Within vdW-DF2, Cl4CsMgRb (space group I4mm, tetragonal) is found to have a conventional cell volume (Z = 2) of 444.0 Å³ and a volume per atom of 31.71 Å³. Ag3RhSc4 (space group P4/mmm, tetragonal) was studied in PET-OMAD-S (machine-learned potential), where its conventional cell volume (Z = 1) equals 147.7 Å³. Within GGA-PBEsol, C (space group R-3, rhombohedral) is found to have a conventional cell volume (hexagonal axes) of 132.9 Å³ and a number of atoms in the cell of 24. Within LDA, SSeTe2Zr2 (space group P3m1, trigonal) is found to have a conventional cell volume of 151.8 Å³ and a number of formula units Z of 1. S (space group Cmcm, orthorhombic) was studied in rev-vdW-DF2, where its conventional cell volume (8 atoms) equals 190.8 Å³ and its volume per atom equals 23.85 Å³. Ba3Cd2Zn (space group P-3m1, trigonal) was studied in GGA-PBEsol, where its conventional cell volume (Z = 1) equals 207.2 Å³. Cs3Hf4KTe8 (space group R3m, rhombohedral) was studied in PET-OMat-S (machine-learned potential), where its conventional cell volume (hexagonal axes) equals 1638 Å³ and its number of formula units Z equals 3. AgCaS3Y (space group R3m, rhombohedral) was studied in r²SCAN, where its conventional cell volume (hexagonal axes) equals 419.9 Å³ and its number of formula units Z equals 3. CuNi3 (space group Pmm2, orthorhombic) was studied in GGA-PBEsol, where its conventional cell volume (4 atoms) equals 42.45 Å³. GaKO2 (space group I-42d, tetragonal) was studied in r2SCAN+rVV10, where its conventional cell volume (16 atoms) equals 236.6 Å³. Within GGA-PBEsol, AlAs2Ga2InP2 (space group Pm, monoclinic) is found to have a conventional cell volume (8 atoms) of 181.3 Å³. TiPtAg (space group P2/m) was studied in GGA-PBEsol, where its conventional cell volume equals 94.46 Å³ and its number of formula units Z equals 2. bct Sn (space group I4/mmm, tetragonal) was studied in PBEsol+SOC, where its conventional cell volume (2 atoms) equals 52.81 Å³ and its volume per atom equals 26.40 Å³. Within HSE06+D3(BJ), Se2V5 (space group I4/mmm, tetragonal) is found to have a conventional cell volume (Z = 2) of 195.6 Å³. MoNbS4 (space group Cm, monoclinic) was studied in r2SCAN+D3(BJ), where its conventional cell volume (12 atoms) equals 221.1 Å³ and its volume per atom equals 18.43 Å³. Within r²SCAN, InMn2Pd9 (space group P4/mmm, tetragonal) is found to have a conventional cell volume (12 atoms) of 182.5 Å³ and a volume per atom of 15.21 Å³. Within GGA-PBEsol, Zr2Ti2CrN5 (space group Immm) is found to have a conventional cell volume (Z = 2) of 206.3 Å³. Within r²SCAN, Mg2Y2Rh4SnSi3 (space group Cm) is found to have a conventional cell volume of 422.6 Å³, a number of formula units Z of 2 and a volume per atom of 17.61 Å³. Within HSE, CoCsF3 (space group P6_3/mmc, hexagonal) is found to have a conventional cell volume of 188.2 Å³ and a number of formula units Z of 2. rhombohedral CuLaO3 was studied in BEEF-vdW, where its conventional cell volume (hexagonal axes) equals 361.4 Å³, its number of atoms in the cell equals 30 and its volume per atom equals 12.05 Å³. GaInSb2 (space group Pmm2, orthorhombic) was studied in LDA, where its conventional cell volume (4 atoms) equals 99.34 Å³ and its volume per atom equals 24.84 Å³. CuRh2Zr (space group P4/mmm, tetragonal) was studied in r²SCAN, where its conventional cell volume equals 59.00 Å³ and its number of atoms in the cell equals 4. LiTiSiO4 (space group P4122) was studied in HSE, where its conventional cell volume equals 264.3 Å³ and its number of atoms in the cell equals 28. Al4NbPt2W2 (space group C222, orthorhombic) was studied in HSE, where its conventional cell volume equals 277.6 Å³ and its number of atoms in the cell equals 18.